Simulation summary

Formula	Symmetry	Theory	CIE L*	Color coordinate a*	b* value	Chroma in the CIE L*a*b* colour space
Mg<sub>2</sub>BaLi<sub>2</sub>Ge<sub>2</sub>	R-3m	r2SCAN	72	2	0.00	2
CuPt<sub>2</sub>Rh	Cmmm	r2SCAN	89	1	4	4
AlMoW<sub>2</sub>	Ama2	r2SCAN	81	-1	2	2
IrRhLa<sub>2</sub>B<sub>2</sub>N<sub>2</sub>	P-4m2	r2SCAN	70	0.00	1	1